DFT results

When scheelite-type LiYMo₂O₈ [I-4, tetragonal] is calculated with DFT (r2SCAN), the unit cell volume (24 atoms) is 291.6 Å³. When FrAg₂CuTe₂ [C2/m, monoclinic] is calculated with DFT (r2SCAN) (remark: doubtful: it relaxed to a cell whose proportions differ from the given one's by over 8%), the unit cell volume is 466.3 Å³, the number of atoms in the cell is 12 and the volume per atom is 38.86 Å³.